We ran r2SCAN+rVV10 on Cd2ZnTe2Se (Cmc21) and found that its isochoric heat capacity (50 K) is 70.2 J/(mol K), its isochoric heat capacity (100 K) is 115.2 J/(mol K), its isochoric heat capacity (200 K) is 139.2 J/(mol K), its isochoric heat capacity (298 K) is 144.6 J/(mol K), its isochoric heat capacity (600 K) is 148.2 J/(mol K) and its isochoric heat capacity (1000 K) is 149.4 J/(mol K). When AuRhS2 (R-3m) is calculated with DFT-r2SCAN, the isochoric heat capacity (50 K) is 24.8 J/(mol K), the isochoric heat capacity (100 K) is 46.4 J/(mol K), the isochoric heat capacity (200 K) is 75.6 J/(mol K), the isochoric heat capacity (298 K) is 87.2 J/(mol K), the isochoric heat capacity (600 K) is 96.4 J/(mol K) and the isochoric heat capacity (1000 K) is 98.4 J/(mol K). When monoclinic Ba₂Cu₂ZrS₅ (C2/m, No. 12) is calculated with DFT-r2SCAN, the isochoric heat capacity (50 K) is 78 J/(mol K), the isochoric heat capacity (100 K) is 154 J/(mol K), the isochoric heat capacity (200 K) is 215 J/(mol K), the isochoric heat capacity (298 K) is 233 J/(mol K), the isochoric heat capacity (600 K) is 245 J/(mol K) and the isochoric heat capacity (1000 K) is 248 J/(mol K). When matlockite-type BaClF (P4/nmm) is calculated with DFT-r2SCAN, the isochoric heat capacity (50 K) is 24.6 J/(mol K), the isochoric heat capacity (100 K) is 50.1 J/(mol K), the isochoric heat capacity (200 K) is 66.6 J/(mol K), the isochoric heat capacity (298 K) is 70.8 J/(mol K), the isochoric heat capacity (600 K) is 73.8 J/(mol K) and the isochoric heat capacity (1000 K) is 74.4 J/(mol K).